Simulation summary

With PBEsol, we obtain for CeZr3C2N2 (P21/m) a mean surface energy of the equilibrium shape of 1.24 J/m², a share of the equilibrium shape on its main form of face of 55 %, a flatness of the equilibrium shape of 1.62, an elongation of the equilibrium shape of 1.01, a sphericity of the equilibrium shape of 0.78 and a formation energy of a 5 nm particle of -1.181 eV per atom. With r2SCAN, we obtain for GaAlW3O12 (P213) (face: (1 1 1)) (remark: with most of the surface rearranged) a mean surface energy of the equilibrium shape of 0.59 J/m², a share of the equilibrium shape on its main form of face of 71 %, a flatness of the equilibrium shape of 1, an elongation of the equilibrium shape of 1, a sphericity of the equilibrium shape of 0.94 and a formation energy of a 5 nm particle of -2.313 eV per atom. With r2SCAN, we obtain for NaSr2(SO4)2(OH) (P3121) a mean surface energy of the equilibrium shape of 0.41 J/m², a share of the equilibrium shape on its main form of face of 42 %, a flatness of the equilibrium shape of 1, an elongation of the equilibrium shape of 1.99, a sphericity of the equilibrium shape of 0.87 and a formation energy of a 5 nm particle of -2.150 eV per atom. With r2SCAN, we obtain for Ta3AuAl2C (Fd-3m) a mean surface energy of the equilibrium shape of 2.36 J/m², a flatness of the equilibrium shape of 1, an elongation of the equilibrium shape of 1, a sphericity of the equilibrium shape of 0.97 and a formation energy of a 5 nm particle of -0.291 eV per atom. Calculations on pyrochlore-type lanthanum zirconate with r2SCAN (remark: with most of the surface rearranged) yield a mean surface energy of the equilibrium shape of 1.24 J/m², a share of the equilibrium shape on its main form of face of 99 %, a flatness of the equilibrium shape of 1, an elongation of the equilibrium shape of 1, a sphericity of the equilibrium shape of 0.93 and a formation energy of a 5 nm particle of -3.657 eV per atom.